Computed values

La4GeAsSe2 [P2/m]; SevenNet-0 (machine-learned potential); volume of the unit cell (8 atoms) 237.0 Å³
InTi2AlSb4 [R3m]; SevenNet-0 (machine-learned potential); volume of the unit cell (hexagonal axes, 24 atoms) 698.2 Å³
TiV2CN2 [I4mm]; r2SCAN+SOC; volume of the unit cell (Z = 2) 108.6 Å³
La4Mg3 [I4/mmm]; DFT (r2SCAN); volume of the unit cell 446.5 Å³; number of formula units Z 2
ordered CaZn0.5Cd1.5GaAl [C2]; hybrid DFT (HSE06); volume of the unit cell 438.0 Å³; number of atoms in the cell 20
Cs2AgCl7 [I4/mmm]; DFT-PBEsol; volume of the unit cell 594.3 Å³; number of atoms in the cell 20; volume per atom 29.71 Å³
In2Ti5N4 [P-3m1]; DFT (r2SCAN); volume of the unit cell 136.7 Å³; number of atoms in the cell 11; volume per atom 12.43 Å³
K3Tl3VBr8 [R-3m]; r2SCAN+U+rVV10; volume of the unit cell (hexagonal axes) 1638 Å³; number of atoms in the cell 45; volume per atom 36.39 Å³
Mn2Pd5Cu [I4/mmm]; DFT (r2SCAN); volume of the unit cell (Z = 2) 230.9 Å³
Sr2MgAg4Sn3 [P-4m2]; DFT (r2SCAN); volume of the unit cell (10 atoms) 251.4 Å³
Ir5Ni [P4/mmm]; HISS; volume of the unit cell (6 atoms) 79.56 Å³
TiWGe2Si2 [C2]; MS-B86bl; volume of the unit cell (12 atoms) 174.5 Å³
HfZr3S8 [P-4m2]; MACE-MPA-0 (machine-learned potential); volume of the unit cell (12 atoms) 251.1 Å³
Ca2ZrTiO6 [P4/mmm]; SevenNet-l3i5 (machine-learned potential); volume of the unit cell 130.9 Å³; number of formula units Z 1
SnGe2C [R3m]; BEEF-vdW; volume of the unit cell (hexagonal axes, Z = 3) 244.5 Å³; volume per atom 20.38 Å³
CaFe4B4 [P42/n]; DFT (r2SCAN); volume of the unit cell 190.4 Å³; number of atoms in the cell 18